Simulation summary

When migration of the Ga vacancy in tetragonal YTi2Ga4 intermetallic (I4/mmm, No. 139) (path: the easiest) is calculated with r2SCAN on a learned potential's paths, the barrier height for migration is 0.97 eV.
When orthorhombic Y3IrB7 (yttrium iridium boride) (Cmcm, No. 63) is calculated with r²SCAN, the reflectivity (450 nm) is 39 %, the reflectivity (550 nm) is 38 %, the reflectivity (633 nm) is 43 % and the reflectivity (650 nm) is 43 %.
We ran r²SCAN on tetragonal Cu6AlSi (copper aluminum silicide) (P4/mmm, No. 123) and found that its lightness (L*) is 82, its color coordinate a* is 8, its CIE 1976 b* coordinate is 8 and its C* (CIELAB color) is 11.
When tetragonal Au4 O4 Si1 (P4_2/n, No. 86) is calculated with r²SCAN, the arithmetic mean of the Voigt and Reuss shear moduli is 15.41 GPa, the polycrystalline Young's modulus (Hill) is 43.74 GPa, the elastic tensor component C11 is 101.0 GPa, the elastic tensor component C12 is 74.98 GPa, the elastic tensor component C13 is 98.40 GPa and the elastic tensor component C33 is 132.1 GPa.